Simulation summary

| Crystal | Space group | Functional | Remark | Result |
|---|---|---|---|---|
| Ca2BiIrO8 | Cmmm | HSE06 with spin–orbit coupling | The electrons are so heavy that they may hop rather than move in bands, which the calculation assumes | undoped conductivity over relaxation time (600 K) 0.00010 ×10¹⁸ per Ω m s; undoped conductivity over relaxation time (900 K) 0.0087 ×10¹⁸ per Ω m s |
| CdSeTeZn | #24 | HSE06 with spin–orbit coupling | - | undoped conductivity over relaxation time (a, 900 K) 0.00056 ×10¹⁸ per Ω m s; undoped conductivity over relaxation time (b, 900 K) 0.00057 ×10¹⁸ per Ω m s; undoped conductivity over relaxation time (c, 900 K) 0.00058 ×10¹⁸ per Ω m s |
| Ag2GeSe4Sr | #23 | r2SCAN with spin–orbit coupling | The undoped crystal's own electrons and holes change the coefficient by 10 μV/K or more up to 10¹⁹ per cm³ at 600 K and up to 10¹⁹ at 900 K, and the second set's often at heavier doping and lower temperature too. Those values hang on the gap, and on giving electrons and holes the same relaxation time. r2SCAN usually makes a gap too narrow. HSE06 gives these bands a gap of 0.73 eV | undoped conductivity over relaxation time (300 K) 0.0057 ×10¹⁸ per Ω m s; undoped conductivity over relaxation time (600 K) 0.23 ×10¹⁸ per Ω m s; undoped conductivity over relaxation time (900 K) 0.98 ×10¹⁸ per Ω m s |
| FeB-type HfSi | Pnma | r2SCAN with spin–orbit coupling | The undoped crystal's own electrons and holes change the coefficient by 10 μV/K or more up to 10²¹ per cm³ at 300 K, up to 10²¹ at 600 K and up to 10²¹ at 900 K, and the second set's often at heavier doping and lower temperature too. Those values, of which some even have their sign reversed, hang on the overlap, and on giving electrons and holes the same relaxation time. HSE06 gives these bands no gap | undoped conductivity over relaxation time (c, 300 K) 99 ×10¹⁸ per Ω m s; undoped conductivity over relaxation time (c, 600 K) 110 ×10¹⁸ per Ω m s; undoped conductivity over relaxation time (c, 900 K) 120 ×10¹⁸ per Ω m s |
| Cu2Mg2Sb4Sr3 | #164 | r2SCAN with spin–orbit coupling | The undoped crystal's own electrons and holes change the coefficient by 10 μV/K or more up to 10¹⁸ per cm³ at 600 K and up to 10¹⁹ at 900 K, and the second set's often at heavier doping and lower temperature too. Those values hang on the gap, and on giving electrons and holes the same relaxation time. r2SCAN usually makes a gap too narrow. HSE06 gives these bands a gap of 0.60 eV | undoped conductivity over relaxation time (a, 300 K) 0.0045 ×10¹⁸ per Ω m s; undoped conductivity over relaxation time (a, 600 K) 0.33 ×10¹⁸ per Ω m s; undoped conductivity over relaxation time (a, 900 K) 1.6 ×10¹⁸ per Ω m s; undoped conductivity over relaxation time (c, 300 K) 0.00024 ×10¹⁸ per Ω m s; undoped conductivity over relaxation time (c, 600 K) 0.016 ×10¹⁸ per Ω m s; undoped conductivity over relaxation time (c, 900 K) 0.081 ×10¹⁸ per Ω m s |
| ordered AgTe0.5S0.5 | #36 | r2SCAN with spin–orbit coupling | The undoped crystal's own electrons and holes change the coefficient by 10 μV/K or more up to 10²⁰ per cm³ at 300 K, up to 10²⁰ at 600 K and up to 10²¹ at 900 K, and the second set's often at heavier doping and lower temperature too. Those values, of which some even have their sign reversed, hang on the overlap, and on giving electrons and holes the same relaxation time. r2SCAN can close a real gap. HSE06 gives these bands no gap | undoped conductivity over relaxation time (a, 300 K) 49 ×10¹⁸ per Ω m s; undoped conductivity over relaxation time (a, 600 K) 51 ×10¹⁸ per Ω m s; undoped conductivity over relaxation time (a, 900 K) 53 ×10¹⁸ per Ω m s; undoped conductivity over relaxation time (b, 300 K) 49 ×10¹⁸ per Ω m s; undoped conductivity over relaxation time (b, 600 K) 50 ×10¹⁸ per Ω m s; undoped conductivity over relaxation time (b, 900 K) 52 ×10¹⁸ per Ω m s |
| Li2Sb | #190 | HSE06 with spin–orbit coupling | - | undoped conductivity over relaxation time (a, 300 K) 6.8 ×10¹⁸ per Ω m s; undoped conductivity over relaxation time (a, 600 K) 6.6 ×10¹⁸ per Ω m s; undoped conductivity over relaxation time (a, 900 K) 6.5 ×10¹⁸ per Ω m s; undoped conductivity over relaxation time (c, 300 K) 790 ×10¹⁸ per Ω m s; undoped conductivity over relaxation time (c, 600 K) 730 ×10¹⁸ per Ω m s; undoped conductivity over relaxation time (c, 900 K) 710 ×10¹⁸ per Ω m s |
| P | #164 | r2SCAN with spin–orbit coupling | The undoped crystal's own electrons and holes change the coefficient by 10 μV/K or more up to 10¹⁹ per cm³ at 600 K and up to 10²⁰ at 900 K, and the second set's often at heavier doping and lower temperature too. Those values, of which some even have their sign reversed, hang on the gap, and on giving electrons and holes the same relaxation time. r2SCAN usually makes a gap too narrow. HSE06 gives these bands a gap of 0.81 eV | undoped conductivity over relaxation time (300 K) 0.0078 ×10¹⁸ per Ω m s; undoped conductivity over relaxation time (600 K) 0.60 ×10¹⁸ per Ω m s; undoped conductivity over relaxation time (900 K) 3.2 ×10¹⁸ per Ω m s |
| wurtzite CdSe | - | r2SCAN with spin–orbit coupling | The undoped crystal's own electrons and holes change the coefficient by 10 μV/K or more up to 10¹⁸ per cm³ at 900 K, and the second set's often at heavier doping and lower temperature too. Those values hang on the gap, and on giving electrons and holes the same relaxation time. r2SCAN usually makes a gap too narrow. HSE06 gives these bands a gap of 1.45 eV | undoped conductivity over relaxation time (600 K) 0.00018 ×10¹⁸ per Ω m s; undoped conductivity over relaxation time (900 K) 0.0095 ×10¹⁸ per Ω m s |
| orthorhombic Ga2Se3 | - | HSE06 with spin–orbit coupling | - | undoped conductivity over relaxation time (900 K) 0.00028 ×10¹⁸ per Ω m s |
| BaSe2 | #15 | HSE06 with spin–orbit coupling | - | undoped conductivity over relaxation time (best conducting, 900 K) 0.0047 ×10¹⁸ per Ω m s; undoped conductivity over relaxation time (second, 900 K) 0.0013 ×10¹⁸ per Ω m s |
| BeSnAsP | I212121 | r2SCAN with spin–orbit coupling | The undoped crystal's own electrons and holes change the coefficient by 10 μV/K or more up to 10¹⁸ per cm³ at 900 K, and the second set's often at heavier doping and lower temperature too. Those values hang on the gap, and on giving electrons and holes the same relaxation time. r2SCAN usually makes a gap too narrow. HSE06 gives these bands a gap of 1.33 eV | undoped conductivity over relaxation time (a, 600 K) 0.00054 ×10¹⁸ per Ω m s; undoped conductivity over relaxation time (a, 900 K) 0.024 ×10¹⁸ per Ω m s; undoped conductivity over relaxation time (b, 600 K) 0.00052 ×10¹⁸ per Ω m s; undoped conductivity over relaxation time (b, 900 K) 0.024 ×10¹⁸ per Ω m s; undoped conductivity over relaxation time (c, 600 K) 0.00023 ×10¹⁸ per Ω m s; undoped conductivity over relaxation time (c, 900 K) 0.011 ×10¹⁸ per Ω m s |
| Bi2S2Te | #160 | HSE06 with spin–orbit coupling | - | undoped conductivity over relaxation time (a, 300 K) 0.0033 ×10¹⁸ per Ω m s; undoped conductivity over relaxation time (a, 600 K) 0.19 ×10¹⁸ per Ω m s; undoped conductivity over relaxation time (a, 900 K) 1.0 ×10¹⁸ per Ω m s; undoped conductivity over relaxation time (c, 600 K) 0.059 ×10¹⁸ per Ω m s; undoped conductivity over relaxation time (c, 900 K) 0.26 ×10¹⁸ per Ω m s |
| CaSe6Sn5 | #12 | HSE06 with spin–orbit coupling | - | undoped conductivity over relaxation time (third, 300 K) 0.00063 ×10¹⁸ per Ω m s; undoped conductivity over relaxation time (third, 600 K) 0.076 ×10¹⁸ per Ω m s; undoped conductivity over relaxation time (third, 900 K) 0.57 ×10¹⁸ per Ω m s |
| Rb2PtTe2 | Immm | HSE06 with spin–orbit coupling | - | undoped conductivity over relaxation time (a, 900 K) 0.0018 ×10¹⁸ per Ω m s; undoped conductivity over relaxation time (b, 900 K) 0.0016 ×10¹⁸ per Ω m s; undoped conductivity over relaxation time (c, 900 K) 3.3e-05 ×10¹⁸ per Ω m s |
| beta-OPPrZn | - | r2SCAN with spin–orbit coupling | - | undoped conductivity over relaxation time (900 K) 0.0017 ×10¹⁸ per Ω m s |
| As2Ba2Ge | #14 | HSE06 with spin–orbit coupling | - | undoped conductivity over relaxation time (600 K) 0.0012 ×10¹⁸ per Ω m s; undoped conductivity over relaxation time (900 K) 0.039 ×10¹⁸ per Ω m s |
| IrSi3Sm | #107 | HSE06 hybrid DFT | - | undoped conductivity over relaxation time (a, 300 K) 400 ×10¹⁸ per Ω m s; undoped conductivity over relaxation time (a, 600 K) 400 ×10¹⁸ per Ω m s; undoped conductivity over relaxation time (a, 900 K) 400 ×10¹⁸ per Ω m s; undoped conductivity over relaxation time (c, 300 K) 370 ×10¹⁸ per Ω m s; undoped conductivity over relaxation time (c, 600 K) 370 ×10¹⁸ per Ω m s; undoped conductivity over relaxation time (c, 900 K) 370 ×10¹⁸ per Ω m s |